Computed values

orthorhombic Pt6Cu5As (platinum copper arsenide) (Immm, no. 71) was studied in r²SCAN, where its nearest-neighbour bond length d(Pt–Cu) equals 2.54 Å and its nearest-neighbour bond length d(Pt–As) equals 2.57 Å.
Within r²SCAN, orthorhombic Zr-Ru compound Zr3Ru (Immm, no. 71) is found to have an average volume per atom of 20.1 Å³/atom.
Ba2TeSe (R-3m) (at 300 K) was studied in r²SCAN+rVV10, where its κph equals 5.7 W/m·K, its isotopically pure lattice thermal conductivity equals 5.8 W/m·K, its phonon thermal conductivity κph in grains of size 100 nm equals 4.1 W/m·K, its lattice thermal diffusivity αL equals 5.5 mm²/s, its constant-volume heat capacity equals 1.03 MJ/(m³ K) and its heat-capacity-weighted anharmonic linewidth-to-frequency ratio in percent equals 0.97.
Within r²SCAN with spin–orbit coupling, mobile electrons in NaCl-type scandium monophosphide (remark: The undoped crystal's own electrons and holes change the coefficient by 10 μV/K or more up to 10²¹ per cm³ at 300 K, up to 10²¹ at 600 K and up to 10²¹ at 900 K, and the second set's often at heavier doping and lower temperature too. Those values hang on the overlap, and on giving electrons and holes the same relaxation time. r2SCAN can close a real gap. HSE06 gives these bands no gap) is found to have a Seebeck coefficient α for a doping density of 1e+18/cm³ at 600 K of -8 uV/K, a Seebeck coefficient α for a doping density of 1e+19/cm³ at 600 K of -8 uV/K, a Seebeck coefficient α for a doping density of 1e+20/cm³ at 600 K of -9 uV/K and a Seebeck coefficient α for a doping density of 1e+21/cm³ at 600 K of -13 uV/K.